First-principles data

r2SCAN run on TiWCr2 (Fm-3m) finished: conventional cell volume = 222.2 Å³, number of atoms in the cell = 16
r2SCAN run on Zr3Ru6Sn2Ge (Immm) finished: cell volume V (Z = 2) = 388.4 Å³
PBE run on Ho6Fe16Pd7 (Fm-3m) finished: volume of the unit cell = 1885 Å³, number of atoms in the cell = 116
r²SCANh run on TlLuO2 (P63/mmc) finished: cell volume (8 atoms) = 128.3 Å³
r2SCAN run on HfZrNbN3 (P3m1) finished: conventional cell volume (Z = 1) = 68.75 Å³
optPBE-vdW run on HfZrAg (I4mm) finished: conventional cell volume (6 atoms) = 127.1 Å³
PBEsol run on RbHClF (Cm) finished: volume of the conventional unit cell (8 atoms) = 195.9 Å³
r2SCAN run on Pt8Ge (I4/mmm) finished: cell volume V (18 atoms) = 273.8 Å³
MACE-MPA-0 (machine-learned potential) run on Ti4Co3IrRh4 (P2/c) finished: unit cell volume (24 atoms) = 329.7 Å³
r2SCAN run on MoFe2 Laves phase (P63/mmc) finished: volume of the unit cell (12 atoms) = 156.5 Å³
r²SCAN+rVV10 run on CrSbS4 (C2/m) finished: conventional cell volume (Z = 2) = 252.2 Å³
PBEsol run on Nb2Si3C5 (R3m) finished: unit cell volume (hexagonal axes, 30 atoms) = 353.8 Å³
PBEsol run on Ba2LaVO6 (Fm-3m) finished: volume of the conventional unit cell = 596.9 Å³, number of formula units Z = 4
r²SCAN+rVV10 run on Ca2YScTe4 (P2/m) finished: unit cell volume (Z = 1) = 233.0 Å³
mBEEF run on CsKS (R-3m) finished: volume of the conventional unit cell (hexagonal axes) = 730.5 Å³, number of formula units Z = 6
r2SCAN run on CaPdAuBi (F-43m) finished: unit cell volume (16 atoms) = 347.2 Å³, volume per atom = 21.70 Å³